r2SCAN meta-GGA gives Sc3Pt12Al in P4/mmm a worst-axis resistivity scaling figure of merit ρ_0 × λ of 19.5 ×10⁻¹⁶ Ω m².
r2SCAN meta-GGA gives Cu2Ge in Pnma a worst-axis resistivity scaling figure of merit ρ_0 × λ of 12.9 ×10⁻¹⁶ Ω m².
r2SCAN meta-GGA predicts that Ti8NiRh3 in P4/mmm has a worst-axis resistivity scaling figure of merit ρ_0 × λ of 37.5 ×10⁻¹⁶ Ω m².
r2SCAN meta-GGA predicts that La2ScIr4Si3 in P-4m2 has a worst-axis resistivity scaling figure of merit ρ_0 × λ of 25.9 ×10⁻¹⁶ Ω m².
r2SCAN meta-GGA gives HfPd7Ga2 in I4/mmm a worst-axis resistivity scaling figure of merit ρ_0 × λ of 45.5 ×10⁻¹⁶ Ω m².
r²SCAN+U predicts that ZnFe(PO4)2 in P21/m has a worst-axis resistivity scaling figure of merit ρ_0 × λ of 487 ×10⁻¹⁶ Ω m² and a spin polarisation of the current of 100 %.
r2SCAN meta-GGA gives Li2Tl in Cmcm a worst-axis resistivity scaling figure of merit ρ_0 × λ of 20.6 ×10⁻¹⁶ Ω m².
r2SCAN meta-GGA gives MgRuSb in Pnma a worst-axis resistivity scaling figure of merit ρ_0 × λ of 37.6 ×10⁻¹⁶ Ω m².